* ordered In0.875Al0.125P (No. 111): SCAN (remark: doubtful: it includes the strain energy of another functional's geometry) formation energy -0.4 eV per atom